Calculated properties

r2SCAN predicts that Bi2In2Au7Ag (#12) has an Im ε_inter at ħω = 3 eV of 6.4 and an Im ε_inter at ħω = 5 eV of 4.5.